Computed values

* SnIn6Ag (P-1): DFT (r2SCAN) elastic constant (C11) 56.6 GPa, elastic constant (C12) 33.8 GPa, elastic constant (C13) 34.3 GPa, elastic constant (C22) 58.8 GPa, elastic constant (C23) 34.5 GPa, elastic constant (C33) 52.3 GPa
* Ti2CsCl7 (P2/c): r2SCAN+U+rVV10 elastic constant (C46) -2.3 GPa
* CoTiP2O8 (P-1): r2SCAN+U elastic constant (C24) 1.7 GPa, elastic constant (C25) 6.5 GPa, elastic constant (C26) 1.0 GPa, elastic constant (C34) 2.3 GPa, elastic constant (C35) -9.2 GPa, elastic constant (C36) 3.5 GPa
* Sc2La2SrO7 (I4/mmm): DFT (r2SCAN) elastic constant (C11) 256 GPa, elastic constant (C12) 75.6 GPa, elastic constant (C13) 104 GPa, elastic constant (C33) 257 GPa, elastic constant (C44) 73.5 GPa, elastic constant (C66) 72.2 GPa
* AgRuSc2 (Fm-3m): DFT (r2SCAN) elastic constant (C11) 168 GPa, elastic constant (C12) 98.4 GPa, elastic constant (C44) 45.3 GPa
* Rb2In2(Te4O10)(TeO3)2 (P-1): DFT (r2SCAN) elastic constant (C11) 87.2 GPa, elastic constant (C12) 17.0 GPa, elastic constant (C13) 26.6 GPa, elastic constant (C22) 43.6 GPa, elastic constant (C23) 18.4 GPa, elastic constant (C33) 81.0 GPa
* C2H9N5O7 (P-1): r2SCAN+rVV10 elastic constant (C45) 5.7 GPa, elastic constant (C46) -2.9 GPa, elastic constant (C56) 0.5 GPa
* ReBa2KN4 (P21): DFT (r2SCAN) elastic constant (C11) 103 GPa, elastic constant (C12) 27.4 GPa, elastic constant (C13) 47.3 GPa, elastic constant (C22) 70.1 GPa, elastic constant (C23) 40.2 GPa, elastic constant (C33) 84.1 GPa